At the r²SCAN level, TiZnAl<sub>6</sub> (P4/mmm) shows a real permittivity ε′ at 633 nm of -11 and an Im(ε) at 633 nm of 41. At the r²SCAN level, Mo2IrPd (Pmm2) shows a real permittivity ε′ at 633 nm of 8.2 and an Im(ε) at 633 nm of 32.